Computed values

Formula, Space group, System, Theory, Remark, Result
Sc1 Sr1 Zn2, "P4/mmm, tetragonal", -, r²SCAN, -, interband ε2 (3 eV) 7.5; interband ε2 (5 eV) 6.0
amorphous Ge29Si21Te27Se23, -, -, r2SCAN+rVV10, a learned potential made the glass, density 4.503 g/cm³; Young's modulus 27.729 GPa; mean coordination 2.990; mean bond length 2.499 Å; formation energy -0.059 eV/atom
Ca3 Ge2 Zn4, "C2/m, monoclinic", -, r²SCAN, -, plasma frequency 3.68 eV; rms Fermi velocity 6.25 ×10⁵ m/s; resistivity times mean free path 24.0 ×10⁻¹⁶ Ω m²; lowest plasma frequency 2.89 eV; highest plasma frequency 4.25 eV; resistivity times mean free path along best axis 17.5 ×10⁻¹⁶ Ω m²
Au4 Mg2 Sn1, "C2/m, monoclinic", "neutral missing gold atom (next to 8 Au and 6 Mg), 42-atom supercell", r2SCAN+SOC, -, density of states within about 0.4 eV of the Fermi level 0.287 states/eV per atom
Cu1 In1 La1, "P-62m, hexagonal", -, r²SCAN, -, mean on site force constant (La) 79 N/m; mean on site force constant (Cu) 49 N/m; mean on site force constant (In) 79 N/m
"germanium-antimony-sulfur glass (39 at.% Ge, 23 at.% Sb and 38 at.% S)", -, -, r2SCAN+rVV10, a learned potential made the glass, harmonic heat capacity (100 K) 0.226 J/(g K); harmonic heat capacity (150 K) 0.281 J/(g K); harmonic heat capacity (200 K) 0.311 J/(g K); harmonic heat capacity (250 K) 0.327 J/(g K); harmonic heat capacity (300 K) 0.338 J/(g K); harmonic heat capacity (400 K) 0.349 J/(g K)
Mn2CoAl, F-43m, -1.5% biaxial strain in the (110) plane, r²SCAN, "doubtful: the run may have ended in a false, metastable or unconverged electronic or spin state", lowest optical phonon at the zone centre (negative if imaginary) 167.4 cm⁻¹
B4 Mn1, "P21/c, monoclinic", -, vdW-DF3-opt2, -, spin moment of Mn 0.00 μB
Mo7 Nb1, "P4/mmm, tetragonal", -, r²SCAN, -, interband ε2 (3 eV) 23; interband ε2 (5 eV) 20
Cr1 Nb2 Te6, "C2/m, monoclinic", -, r2SCAN+rVV10, -, states at the Fermi level 0.44 per eV per atom
Ga1 O4 Ta1, "I41md, tetragonal", n-type conduction, HSE06 + spin-orbit coupling, -, highest power factor over relaxation time (300 K) 4.7 ×10¹⁰ W/(m K² s); highest power factor over relaxation time (600 K) 13 ×10¹⁰ W/(m K² s); highest power factor over relaxation time (900 K) 23 ×10¹⁰ W/(m K² s)
HgSc(CO3)2, P-1, -, r²SCAN, -, bulk over shear modulus 2.39; longitudinal sound speed 5.01 km/s; transverse sound speed 2.60 km/s; mean sound speed 2.91 km/s; Debye temperature 375 K; minimum lattice thermal conductivity 1.1 W/(m K)
B3 F1 Mg5 O9, "Pnma, orthorhombic", "missing fluorine atom, in the growth regime where the defect forms most readily", r2SCAN with HSE06 band edges, -, formation energy with Fermi level in mid gap 0.92 eV
In6 Ni1 Sr1, "P4/mmm, tetragonal", -, r²SCAN, -, colour CIELAB (L*) 84; colour CIELAB (a*) 0.00; colour CIELAB (b*) 0.00; colour CIELAB (C*) 0.00
Y2MgRh5Si2, P4/mbm, -, r²SCAN, -, plasma frequency 3.44 eV; rms Fermi velocity 5.85 ×10⁵ m/s; resistivity times mean free path 25.1 ×10⁻¹⁶ Ω m²; lowest plasma frequency 1.77 eV; highest plasma frequency 5.41 eV; resistivity times mean free path along best axis 10.7 ×10⁻¹⁶ Ω m²
HfRh4Cu2Si, P4/mmm, -, MACE-MPA-0 (machine-learned potential), -, bulk modulus 217 GPa
TeS, P1, -, r²SCAN, doubtful: it relaxed to a cell whose proportions differ from the given one's by over 8%, lowest optical phonon at the zone centre (negative if imaginary) 47.66 cm⁻¹; mean electronic relative permittivity 9.315; long-wavelength refractive index (mean over directions) 3.052
C20H18Br4Cl2I2N2O2, "P-1, triclinic", -, r2SCAN+rVV10, -, field gradient Vzz (Cl) 37.6 ×10²¹ V/m²; field gradient's asymmetry (Cl) 0.14; quadrupole coupling size (Cl) 74.2 MHz; highest NQR line (Cl) 37.2 MHz
Cd1 S1 Se4 Zn4, "I-4m2, tetragonal", -, GGA-PBEsol, -, hole mass (harmonic mean over directions) 0.235 m_e; shear modulus (Hill average) 25.84 GPa; Young's modulus (Hill average) 68.39 GPa; elastic constant C11 106.0 GPa; elastic constant C12 32.64 GPa
N8 Pm5 Sm3, "R-3m, rhombohedral", -, r²SCAN, -, energy of formation -1.70 eV/atom
La4Zr3O12, P1, interstitial La, HSE, -, transition level above valence band (+3/+2) 4.18 eV; transition level below conduction band (+3/+2) 1.29 eV; transition level above valence band (+2/+1) 4.55 eV; transition level below conduction band (+2/+1) 0.93 eV
Mn1 Pd7, "Fm-3m, cubic", -, r²SCAN, -, calculated band gap 0.00 eV
Co6 Ti7, "R-3m, rhombohedral", -, r²SCAN, -, resistivity times mean free path along worst axis 38.4 ×10⁻¹⁶ Ω m²
Rb3CuMg2Cl9, C2/m, -, r2SCAN+rVV10, -, energy above hull 32 meV/atom; cohesive energy 3.46 eV/atom; density 3.15 g/cm³